Simulation summary

Cu3GeMn3P2 in P-62m
functional: DFT (r2SCAN)
net moment: 0.00 μB per formula unit

CoPt7 in Fm-3m
functional: OFR2
net moment: 3.60 μB per formula unit

Ca2Fe2N5Ta in Cmc21
functional: DFT (r2SCAN)
net moment: 0.00 μB per formula unit

BeOsZr in P-62m
functional: DFT (r2SCAN)
net moment: 0.00 μB per formula unit